crystal, symmetry, functional, result
CuNbHfSi₂, C2/m, r²SCAN, energy above the convex hull 31 meV/atom; cohesive energy 5.85 eV per atom; DOS at E_F 0.17 per eV per atom; unrenormalised electronic heat capacity coefficient 1.95 mJ/(mol K²); mass per unit volume 8.61 g cm⁻³; formation energy E_f calculated with spin–orbit coupling (SOC) -0.646 eV per atom
Zn₅AgZr₄, P4/mmm, r²SCAN, energy above the convex hull 64 meV/atom; cohesive energy 3.55 eV per atom; DOS at E_F 0.37 per eV per atom; unrenormalised electronic heat capacity coefficient 8.6 mJ/(mol K²); mass per unit volume 7.47 g cm⁻³
NiCeSi, I4₁md, r²SCAN, energy above the convex hull 4 meV/atom; cohesive energy 5.17 eV per atom; DOS at E_F 1.29 per eV per atom; unrenormalised electronic heat capacity coefficient 9.12 mJ/(mol K²); mass per unit volume 6.65 g cm⁻³
ordered Ba₀.₅Sr₀.₅NiP, P-3m1, r²SCAN, energy above the convex hull 109 meV/atom; cohesive energy 4.22 eV per atom; DOS at E_F 0.70 per eV per atom; unrenormalised electronic heat capacity coefficient 4.92 mJ/(mol K²); mass per unit volume 5.35 g cm⁻³